DFT results

DFT (r2SCAN) run on CeNiB4(111) surface (space group I4/mmm) (remark: on (111), S next to Ce and Ni, H to Ni) finished: r2SCAN activation energy for dissociation of adsorbed H2S = 0.15 eV, r²SCAN transition state energy for dissociative chemisorption of H2S = -0.504 eV